EuVO4 (I41/amd) | r2SCAN | unit cell volume 334.1 Å³ | number of atoms in the cell 24 | volume per atom 13.92 Å³
Ru3Ta2Hf (P4/mmm) | r2SCAN | unit-cell volume 96.66 Å³ | number of formula units Z 1
SnSiAs2 (I-42d) | r2SCAN | cell volume V 389.4 Å³ | number of formula units Z 4 | volume per atom 24.34 Å³
CdMg2 (I4/mmm) | r2SCAN | unit cell volume (Z = 2) 129.6 Å³
CaPd4 (I4/m) | r2SCAN | volume of the unit cell 166.9 Å³ | number of atoms in the cell 10
Mo3Nb2Ta (P4/mmm) | AM05 | unit cell volume 97.85 Å³ | number of formula units Z 1
In2N (P4/nmm) | r2SCAN | unit cell volume (Z = 2) 117.6 Å³
TiW2C2 (Immm) | r2SCAN | unit-cell volume 117.3 Å³ | number of formula units Z 2
PtAg4Se3 (P-1) | r2SCAN+rVV10 | volume of the conventional unit cell 317.0 Å³ | number of formula units Z 2
Ag2NiGd3 (P4/mmm) | PBEsol | volume of the unit cell 131.2 Å³ | number of atoms in the cell 6
Re7Ni9 (I4/mmm) | r2SCAN | unit cell volume 394.2 Å³ | number of atoms in the cell 32
C30H22N2O2S4 (P-1) | r2SCAN+rVV10 | volume of the unit cell (60 atoms) 610.2 Å³ | volume per atom 10.17 Å³
WCsCl4 (Cmcm) | r2SCAN+U+rVV10 | cell volume (Z = 4) 770.6 Å³ | volume per atom 32.11 Å³
InNdS2 (Fd-3m) | r2SCAN+rVV10 | cell volume (64 atoms) 1734 Å³
Y5Se4S (I4/mmm) | r2SCAN+rVV10 | unit cell volume 462.8 Å³ | number of formula units Z 2
TlYS2 (P63/mmc) | PBEsol | unit-cell volume 200.0 Å³ | number of atoms in the cell 8